Simulation summary

We ran r2SCAN on NaMn₃O₆ [P1] and found that its unit cell volume is 217.4 Å³ and its number of formula units Z is 2.
When alpha-Zr [P6₃/mmc] is calculated with WC, the unit cell volume (2 atoms) is 44.87 Å³ and the volume per atom is 22.44 Å³.
We ran PBE+U on RbTl₂CoO₃ [Pmmn] and found that its unit cell volume (Z = 2) is 344.5 Å³ and its volume per atom is 24.61 Å³.
When CuAgP2Se2 [Pmc21] is calculated with PBEsol, the volume of the unit cell is 246.4 Å³, the number of formula units Z is 2 and the volume per atom is 20.53 Å³.
We ran r2SCAN+rVV10 on CeMo₂O₈ [P-3m1] and found that its unit-cell volume is 165.2 Å³ and its number of formula units Z is 1.
When BiPO₄ [I4₁/amd] is calculated with MACE-MPA-0 (machine-learned potential), the unit cell volume is 322.5 Å³ and the number of atoms in the cell is 24.
We ran MACE-MPA-0 (machine-learned potential) on SrCaDySbO₆ [F-43m] and found that its unit-cell volume (Z = 4) is 582.6 Å³.
When orthorhombic PdSi is calculated with SevenNet-l3i5 (machine-learned potential), the cell volume V (8 atoms) is 121.1 Å³ and the volume per atom is 15.14 Å³.
We ran r2SCAN+rVV10 on Co₂NbMoS₆ [P1] and found that its unit cell volume (Z = 2) is 326.2 Å³ and its volume per atom is 16.31 Å³.
We ran r2SCAN on SrYPd₂Bi₃ [Pmm2] and found that its volume of the conventional unit cell is 381.2 Å³ and its number of formula units Z is 2.
We ran SevenNet-0 (machine-learned potential) on Mg₂CdZnS₄ [Cm] and found that its unit cell volume (16 atoms) is 370.1 Å³.
We ran PET-MAD-S 1.6 (machine-learned potential) on AlSn₂VO₈ [I-4] and found that its cell volume V is 246.7 Å³ and its number of atoms in the cell is 24.
We ran rev-vdW-DF2 on Pt₁₁ZrS₂₄ [R-3] and found that its cell volume V (hexagonal axes) is 2061 Å³ and its number of formula units Z is 3.
When Y₃InN [Pm-3m] is calculated with PBEsol, the volume of the conventional unit cell is 107.8 Å³ and the number of atoms in the cell is 5.
When BaMgGa [P4/nmm] is calculated with r2SCAN, the unit cell volume (Z = 2) is 183.9 Å³ and the volume per atom is 30.65 Å³.
When CuF [F-43m] is calculated with r2SCAN, the conventional cell volume is 109.2 Å³, the number of atoms in the cell is 8 and the volume per atom is 13.65 Å³.